δ-AuSn [No. 194] by r²SCAN => root-mean-square displacement of Au along one axis at 0 K 0.039 Å, root-mean-square displacement of Sn along one axis at 0 K 0.042 Å
BiTiRuO₆ [No. 149] by r²SCAN => root-mean-square displacement of Bi along one axis at 0 K 0.034 Å, root-mean-square displacement of Ti along one axis at 0 K 0.043 Å, root-mean-square displacement of Ru along one axis at 0 K 0.032 Å, root-mean-square displacement of O along one axis at 0 K 0.057 Å
Cu2ZnGeSe4 [I-4] by r²SCAN => root-mean-square displacement of Cu along one axis at 0 K 0.053 Å, root-mean-square displacement of Zn along one axis at 0 K 0.049 Å, root-mean-square displacement of Ge along one axis at 0 K 0.041 Å, root-mean-square displacement of Se along one axis at 0 K 0.042 Å
MgCoGe2O6 [P-1] by r2SCAN+U => root-mean-square displacement of Mg along one axis at 0 K 0.051 Å, root-mean-square displacement of Co along one axis at 0 K 0.040 Å, root-mean-square displacement of Ge along one axis at 0 K 0.034 Å, root-mean-square displacement of O along one axis at 0 K 0.054 Å